Calculated properties

YGaN₂ (yttrium gallium nitride) (R3̄m) / revPBE / cell volume (hexagonal axes, 12 atoms) 150.1 Å³
ThRu₂Ga₂ intermetallic (I4/mmm) / r2SCAN / cell volume V (Z = 2) 182.3 Å³
BaSrZr2O6 (Cmcm) / r2SCAN / cell volume (40 atoms) 577.2 Å³
MgNi₅ intermetallic (Cmmm) / HSE06 (remark: doubtful) / cell volume V 142.7 Å³ / number of atoms in the cell 12
CoNiAsSb (P3m1) / PBEsol / volume of the unit cell 60.42 Å³ / number of formula units Z 1
ZrTaAu intermetallic (P4/nmm) / EAM (force field) (remark: doubtful: it relaxed to a cell whose proportions differ from the given one's by over 8%) / unit-cell volume 119.2 Å³ / number of formula units Z 2 / volume per atom 19.87 Å³
YScGaN₃ (yttrium scandium gallium nitride) (Imm2) / PBE / unit cell volume 147.0 Å³ / number of formula units Z 2
Zn6S3Se2Te (R3m) / PBEsol / unit cell volume (hexagonal axes, 36 atoms) 780.6 Å³ / volume per atom 21.68 Å³
YSc₂AlN₄ (yttrium scandium aluminum nitride) (P4/mmm) / r2SCAN / unit cell volume (8 atoms) 93.90 Å³
MnRhSi (manganese rhodium silicide) (P6̄2m) / r2SCAN / volume of the unit cell (9 atoms) 124.3 Å³ / volume per atom 13.81 Å³
half-Heusler ScNiBi (F-43m) / r2SCAN / unit cell volume 240.8 Å³ / number of atoms in the cell 12 / volume per atom 20.07 Å³
SrO (strontium oxide) (P4/nmm) / r2SCANh / volume of the conventional unit cell (Z = 2) 66.28 Å³ / volume per atom 16.57 Å³
InTe₅ (indium telluride) (Cm) / r2SCAN+rVV10 / volume of the conventional unit cell (12 atoms) 376.0 Å³
BeSn₂N₂ (beryllium tin nitride) (Pmc2₁) / r2SCAN+rVV10 / unit cell volume 151.5 Å³ / number of atoms in the cell 10
BeAlH₅ (beryllium aluminum hydride) (P2₁) / r2SCAN / unit cell volume (14 atoms) 123.5 Å³
TaC (tantalum carbide) (P6₃/mmc) / PBE / volume of the unit cell 52.80 Å³ / number of atoms in the cell 4 / volume per atom 13.20 Å³
GaBP₂ (P3m1) / MACE-MPA-0+D3(BJ) (machine-learned potential) / volume of the unit cell 60.62 Å³ / number of formula units Z 1
W₂Co₂BAs (Pmn2₁) / MACE-MPA-0 (machine-learned potential) / conventional cell volume (Z = 2) 140.3 Å³ / volume per atom 11.69 Å³
CdTe (cadmium telluride) (P6₂22) / PET-MAD-S 1.6+D3(BJ) (machine-learned potential) / unit cell volume 184.3 Å³ / number of formula units Z 3
CoNi₃Si₈ (cobalt nickel silicide) (Pm3̄m) / SevenNet-l3i5 (machine-learned potential) / volume of the conventional unit cell (Z = 1) 157.9 Å³
Bi₄SnSe₄ (bismuth tin selenide) (C2/m) / GFN1-xTB (tight binding) / unit cell volume (Z = 2) 514.2 Å³ / volume per atom 28.56 Å³
Cd₃Hg₂S₄Te (R3m) / PBEsol / unit cell volume (hexagonal axes) 799.3 Å³ / number of formula units Z 3
Ba₃IrO₇ (barium iridium oxide) (P4/mbm) / SevenNet-0 (machine-learned potential) / cell volume 358.3 Å³ / number of formula units Z 2
CuPt-ordered InAs₀.₅Sb₀.₅ / SevenNet-0 (machine-learned potential) / volume of the unit cell (hexagonal axes) 396.4 Å³ / number of atoms in the cell 12
SrAl₂S₄ (strontium aluminum sulfide) (Cccm) / PBE / unit cell volume (28 atoms) 674.2 Å³ / volume per atom 24.08 Å³
YbMg₂N₂ (ytterbium magnesium nitride) (P3̄m1) / r2SCAN / volume of the conventional unit cell (5 atoms) 64.80 Å³ / volume per atom 12.96 Å³
Ge₂Sb₂S₅ (Cm) / MACE-MPA-0 (machine-learned potential) / unit cell volume 454.7 Å³ / number of formula units Z 2 / volume per atom 25.26 Å³
CdZn₃Se₂Te₂ (Pm) / SOGGA / cell volume 210.0 Å³ / number of atoms in the cell 8
In2Ga2SSe3 (R3m) / PBE+D3(BJ) / cell volume V (hexagonal axes) 622.8 Å³ / number of atoms in the cell 24
TaRhNi4 (F-43m) / HSE06 / cell volume V (Z = 4) 284.3 Å³
Ti₂VWC₄ (titanium vanadium tungsten carbide) (I4̄m2) / r2SCAN / unit cell volume 157.4 Å³ / number of formula units Z 2
TaNb₂Ir intermetallic (Ama2) / r2SCAN / volume of the conventional unit cell 272.6 Å³ / number of atoms in the cell 16